Q: What does r2SCAN with spin–orbit coupling give for SrGaSn in P63/mmc (remark: The undoped crystal's own electrons and holes change the coefficient by 10 μV/K or more up to 10²¹ per cm³ at 300 K, up to 10²¹ at 600 K and up to 10²¹ at 900 K, and the second set's often at heavier doping and lower temperature too. Those values, of which some even have their sign reversed, hang on the overlap, and on giving electrons and holes the same relaxation time. r2SCAN can close a real gap. HSE06 gives these bands no gap)?
A: The Seebeck coefficient at zero doping and 300 K with 1/τ(E) ∝ DOS(E) is 28 uV/K, the Seebeck coefficient at zero doping and 600 K with 1/τ(E) ∝ DOS(E) is 27 uV/K and the Seebeck coefficient at zero doping and 900 K with 1/τ(E) ∝ DOS(E) is 21 uV/K.

Q: What does r2SCAN with spin–orbit coupling give for CsLaZnTe3 in Cmcm?
A: The Seebeck coefficient at zero doping and 900 K with 1/τ(E) ∝ DOS(E) is -429 uV/K.

Task: estimate the HSE06 with spin–orbit coupling result for SiTe in Cmc21.
Answer: Seebeck coefficient at zero doping and 600 K with 1/τ(E) ∝ DOS(E) -727 uV/K and Seebeck coefficient at zero doping and 900 K with 1/τ(E) ∝ DOS(E) -508 uV/K

Task: estimate the r2SCAN with spin–orbit coupling result for Zr3Ni2Pd2Sb4 in Pm (remark: The undoped crystal's own electrons and holes change the coefficient by 10 μV/K or more up to 10²¹ per cm³ at 300 K, up to 10²¹ at 600 K and up to 10²¹ at 900 K, and the second set's often at heavier doping and lower temperature too. Those values, of which some even have their sign reversed, hang on the overlap, and on giving electrons and holes the same relaxation time. HSE06 gives these bands no gap).
Answer: Seebeck coefficient at zero doping and 300 K with 1/τ(E) ∝ DOS(E) 21 uV/K, Seebeck coefficient at zero doping and 600 K with 1/τ(E) ∝ DOS(E) 28 uV/K and Seebeck coefficient at zero doping and 900 K with 1/τ(E) ∝ DOS(E) 25 uV/K